{"formula": "Sn3As4", "sg": "P63/m", "xc": "PBE", "unit cell volume [Å³]": 471.6, "number of formula units Z": 2}
{"formula": "VClF2", "sg": "Ima2", "xc": "r2SCAN+U", "unit-cell volume [Å³]": 253.6, "number of formula units Z": 4}
{"formula": "Ba3CaTe4", "sg": "P4/mmm", "xc": "PBEsol", "volume of the conventional unit cell [Å³]": 316.1, "number of atoms in the cell": 8}
{"formula": "AlTi6N4", "sg": "P6_3/mmc, #194", "xc": "r²SCAN", "volume of the unit cell (22 atoms) [Å³]": 253.4}
{"formula": "MgZn3F8", "sg": "Immm, #71", "xc": "LDA", "unit cell volume [Å³]": 266.0, "number of formula units Z": 2, "volume per atom [Å³]": 11.08}
{"formula": "V2Ta3W2C7", "sg": "R3m", "xc": "SevenNet-l3i5 (machine-learned potential)", "unit cell volume (hexagonal axes, 42 atoms) [Å³]": 438.3, "volume per atom [Å³]": 10.43}
{"formula": "Pb2InNbO6", "sg": "Fm-3m", "xc": "PBEsol", "unit cell volume (Z = 4) [Å³]": 547.4, "volume per atom [Å³]": 13.68}
{"formula": "DyCu2S2I", "sg": "P-3m1, #164", "xc": "r²SCAN", "unit cell volume [Å³]": 142.9, "number of formula units Z": 1, "volume per atom [Å³]": 23.82}
{"formula": "NiAu2", "sg": "Cmcm, #63", "xc": "EAM (force field)", "conventional cell volume (Z = 4) [Å³]": 181.7}
{"formula": "LaNi2B2C", "sg": "I4/mmm", "xc": "PBEsol", "unit-cell volume (12 atoms) [Å³]": 136.5}
{"formula": "IrSnSe4", "sg": "P2/m, #10", "xc": "HSE06+D3(BJ)", "unit cell volume (Z = 1) [Å³]": 124.1, "volume per atom [Å³]": 20.68}
{"formula": "rutile-type osmium dioxide", "xc": "PBE", "unit cell volume (6 atoms) [Å³]": 64.72}
{"formula": "LaCu2Al3", "sg": "P6/mmm, #191", "xc": "r²SCAN", "unit-cell volume (6 atoms) [Å³]": 105.7}
{"formula": "Ni3GaSb", "sg": "P-6m2", "xc": "r²SCAN", "volume of the unit cell [Å³]": 69.25, "number of atoms in the cell": 5}
{"formula": "MgCdSn2Sb4", "sg": "I-4", "xc": "HSE06", "volume of the unit cell [Å³]": 556.1, "number of formula units Z": 2, "volume per atom [Å³]": 34.76}
{"formula": "Tl3AsSe3 (thallium arsenic selenide)", "sg": "R3m, #160", "xc": "PBE", "unit cell volume (hexagonal axes, 21 atoms) [Å³]": 660.4}
{"formula": "CuZnZrTe3", "sg": "C2/m, #12", "xc": "r²SCAN", "cell volume [Å³]": 635.8, "number of formula units Z": 4, "volume per atom [Å³]": 26.49}
{"formula": "MgCu2SiSe3Te", "sg": "Cm, #8", "xc": "N12", "unit cell volume [Å³]": 366.9, "number of formula units Z": 2}
{"formula": "Mg16GeTe18", "sg": "P3, #143", "xc": "r2SCAN+rVV10", "unit cell volume (Z = 1) [Å³]": 1177}
{"formula": "Tl2CaCeSe4", "sg": "P2/m", "xc": "r2SCAN+rVV10", "volume of the unit cell (8 atoms) [Å³]": 234.4}
{"formula": "Sc3Ag2In", "sg": "P4/mmm, #123", "xc": "PET-OMat-S (machine-learned potential)", "unit cell volume (6 atoms) [Å³]": 126.8, "volume per atom [Å³]": 21.13}
{"formula": "GaAlAs2", "sg": "P2_1/m, #11", "xc": "LDA", "cell volume V [Å³]": 181.7, "number of formula units Z": 2, "volume per atom [Å³]": 22.72}
{"formula": "BeZnGe2As4", "sg": "I-42m", "xc": "PET-MAD-S 1.6 (machine-learned potential)", "cell volume [Å³]": 339.6, "number of atoms in the cell": 16, "volume per atom [Å³]": 21.23}
{"formula": "MoFeB", "sg": "Pnma, #62", "xc": "r²SCAN", "unit cell volume (12 atoms) [Å³]": 126.0}